Within r²SCAN+rVV10, C$_{17}$H$_{11}$NO in P$\bar{1}$ is found to have a conduction-band effective mass 17° off the ac-plane normal of 2.4 m₀, an electron effective mass m$_{e}$* at 20° from a of 3.0 m₀ and an electron effective mass in a direction tilted 14 degrees from the perpendicular to the ab plane of 5.7 m₀. Within r²SCAN+rVV10, Cs$_{2}$PdCl$_{2}$F$_{2}$ in Cmmm is found to have an electron effective mass along a of 0.57 m₀ and an effective mass of electrons along the crystallographic b axis of 2.8 m₀. Within r²SCAN+rVV10, C$_{7}$H$_{6}$O$_{2}$ in P2$_{1}$/c is found to have an electron effective mass along c of 8.4 m₀ and an effective mass of electrons along the crystallographic b axis of 20 m₀. CsAgSiF$_{6}$ in P312 was studied in r2SCAN, where its conduction-band effective mass parallel to the ab plane equals 0.66 m₀ and its electron effective mass along c equals 0.80 m₀. KAgSrCl4 in P21/m was studied in r²SCAN+rVV10, where its electron mass 14° off the c-axis equals 0.46 m₀, its effective mass of electrons along the crystallographic b axis equals 0.47 m₀ and its conduction-band effective mass 14° off the bc-plane normal equals 0.54 m₀. Within r2SCAN, Ba$_{2}$InNbO$_{6}$ in P4/mmm is found to have a conduction-band effective mass parallel to the ab plane of 0.33 m₀. C8H12CdCl2N6O6 in P-1 was studied in r²SCAN+rVV10, where its m$_{e}$* at 17° from [101] equals 21 m₀ and its m$_{e}$* at 7° from [10$\bar{1}$] equals 22 m₀. Within r²SCAN+rVV10, KNa$_{2}$GaI$_{4}$ in P2/m is found to have an effective mass of electrons along the crystallographic b axis of 0.35 m₀, an electron effective mass along c of 0.43 m₀ and an effective mass of electrons normal to the (100) plane of 1.9 m₀. Within r²SCAN+rVV10, CuZnMnSnSe$_{4}$ in I$\bar{4}$ is found to have a conduction-band effective mass parallel to the ab plane of 0.94 m₀ and an electron effective mass along c of 3.1 m₀. Within r²SCAN+U+rVV10, RbCu2MoBr8 in P-1 is found to have a conduction-band effective mass at 5° to the b direction of 2.3 m₀ and a m$_{e}$* at 8° from [101] of 9.8 m₀. Within r2SCAN, RbMgRhF$_{6}$ in Imma is found to have an electron effective mass along a of 1.1 m₀, an effective mass of electrons along the crystallographic b axis of 37 m₀ and an electron effective mass along c of 41 m₀. V2OF5 in P1 was studied in r²SCAN+U, where its conduction-band effective mass at 5° to the b direction equals 9.0 m₀ and its conduction-band effective mass 6° off the bc-plane normal equals 24 m₀. Li$_{6}$MnS$_{4}$ in P4$_{2}$/nmc was studied in r2SCAN, where its conduction-band effective mass parallel to the ab plane equals 1.2 m₀ and its electron effective mass along c equals 0.80 m₀. Na$_{2}$Pb$_{3}$PuSe$_{6}$ in C2/m was studied in r²SCAN+rVV10, where its m$_{e}$* at 13° from [101] equals 3.2 m₀, its effective mass of electrons along the crystallographic b axis equals 7.6 m₀ and its m$_{e}$* at 13° from [10$\bar{1}$] equals 23 m₀. Within r2SCAN, Rb$_{4}$RhO$_{5}$ in I4 is found to have a conduction-band effective mass parallel to the ab plane of 20 m₀. Na2Ga2O3 in C2/m was studied in r2SCAN, where its electron effective mass perpendicular to the ab plane equals 0.30 m₀, its electron effective mass along a equals 0.39 m₀ and its effective mass of electrons along the crystallographic b axis equals 0.39 m₀.